When amorphous In48Sn45Ga7 oxide is calculated with r2SCAN+rVV10 (remark: a learned potential made the glass), the vibrational entropy at room temperature is 2.51 k_B per atom and the zero-point energy per atom is 65.1 meV/atom. We ran r2SCAN+rVV10 on amorphous In41Zn40Hf19 oxide (remark: a learned potential made the glass) and found that its vibrational entropy at room temperature is 2.74 k_B per atom and its zero-point energy per atom is 59.9 meV/atom. When FeNbB metallic glass (atomic ratio Fe:Nb:B = 65:20:15) is calculated with r2SCAN (remark: a learned potential made the glass), the vibrational entropy at room temperature is 3.26 k_B per atom and the zero-point energy per atom is 44.0 meV/atom. When amorphous In92Mg8 oxide is calculated with r2SCAN+rVV10 (remark: a learned potential made the glass), the vibrational entropy at room temperature is 2.67 k_B per atom and the zero-point energy per atom is 60.2 meV/atom.